DFT results

Formula  Symmetry  Case  Functional  Remark  Result
HfTi$_{2}$Zn$_{3}$(101) slab  P4/mmm  12.0 Å thin film  r2SCAN+SOC  doubtful: it includes the strain energy of another functional's geometry  surface formation energy 2.13 J/m2
BeZnSi2As4  I-4  Lu on Si's site  a hydrogen-like model (on r2SCAN's band mass)  a hydrogen-like estimate  acceptor energy level E$_{A}$ measured from the top of the valence band 0.05 eV; ionization energy of the deepest defect level, measured from the nearer band edge 0.05 eV
fluorite-type calcium fluoride  Fm$\bar{3}$m  As$_{\mathrm{i}}$ diffusion, q = -1  DFT-HSE06  -  migration barrier in the (1 1 1) plane 0.17 eV
glassy Si$_{0.79}$B$_{0.21}$O$_{1.895}$  -  -  r2SCAN+rVV10  a learned potential made the glass; the cells have voids  ε$_{∞}$ 2.15; static relative permittivity 3.72
AgBiOTe  P4/nmm  [001]–[110] shear strain: +0.75%  DFT-PBEsol  doubtful: the differences between the cells may be largely numerical noise or rounding; without LO-TO splitting  highest phonon wavenumber at q = 0 (without LO–TO splitting) 363 cm⁻¹
Cd$_{2}$MgS$_{2}$Te  P3m1  -  PET-OMAD-S (machine-learned potential)  without LO-TO splitting  highest phonon wavenumber at q = 0 (without LO–TO splitting) 297 cm⁻¹
Hf$_{3}$MnFe$_{2}$  P4/mmm  -  r2SCAN + SOC  -  anisotropy constant K 5.37 MJ/m³; magnetic anisotropy energy (MAE) 1.1 meV per magnetic atom
CoNiSi$_{2}$  P2$_{1}$  -  DFT-PBEsol  -  E$_{form}$ -0.64 eV per atom
BaPt(PO4)2  C2/m  (110) surface, ending in O over P, O and 2 O, from the bulk band edges  DFT-HSE06  -  surface ionization energy 9.97 eV
cubic neodymium aluminate  -  holes  r2SCAN + SOC  -  S (300 K, doping 1e+18 cm⁻³) 639 μV K⁻¹; S (300 K, doping 1e+19 cm⁻³) 442 μV K⁻¹; S (300 K, doping 1e+20 cm⁻³) 250 μV K⁻¹; S (300 K, doping 1e+21 cm⁻³) 95 μV K⁻¹
SrAu$_{2}$GaSn  I$\bar{4}$m2  -  DFT-r2SCAN  -  Sn 5s orbital occupancy per atom 1.5; band center ε_5s − E$_{F}$ of occupied Sn states -7.44 eV; Sn 5p orbital occupancy per atom 2.9; band center ε_5p − E$_{F}$ of occupied Sn states -3.37 eV
V$_{2}$PtN  P6$_{3}$/mmc  -  DFT-r2SCAN  -  principal EFG component V$_{zz}$ at the V site -0.53 ×10²¹ V/m²; EFG asymmetry parameter η at the V site 0.00; absolute value of the nuclear quadrupole coupling constant of vanadium 0.671 MHz; highest V NQR frequency 0.144 MHz; principal EFG component V$_{zz}$ at the N site 0.06 ×10²¹ V/m²; EFG asymmetry parameter η at the N site 0.00
C3H3MnNaO6  P213  -  r2SCAN+U+rVV10 and HSE06  -  ν of the strongest IR band 1605 cm⁻¹; infrared intensity I$_{IR}$ of the strongest IR-active phonon 2803 km/mol; IR intensity summed over all modes 6489 km/mol; maximum polar LO phonon wavenumber 2927 cm⁻¹
Pd$_{2}$Ni  I4/mmm  uniaxial [001] strain of +3%  EAM (force field)  -  frequency of the lowest Γ-point optical mode (negative values denote imaginary frequencies) 109.2 cm⁻¹
Zr$_{3}$NiPdAuZn$_{3}$  P$\bar{6}$  -  DFT-r2SCAN  -  ε$_{2}$^inter(0.5 eV) 78; ε$_{2}$^inter(0.75 eV) 33; ε$_{2}$^inter(1 eV) 26; ε$_{2}$^inter(1.25 eV) 24; ε$_{2}$^inter(1.5 eV) 25; ε$_{2}$^inter(2 eV) 29
PbCu2O2  C2/c  (111) surface  r2SCAN+rVV10  about 0.4 eV less on a face of like energy  depth of the conduction band minimum below the vacuum level in semilocal DFT 3.87 eV; surface ionization energy (IE) calculated with a semilocal XC functional 4.62 eV